DFT results

Q: What does r²SCAN+U give for NaSn2MoF8 (space group P-1)?
A: The site-projected magnetic moment of Mo is 1.75 Bohr magnetons.